Task: estimate the PBEsol result for C15 ZrV$_2$ (Fd-3m).
Answer: unit cell volume 381.9 Å³ and number of atoms in the cell 24

Q: What does PBEsol give for Co5 Fe4 Ni1 (P4/mmm)?
A: The unit cell volume (10 atoms) is 108.4 Å³.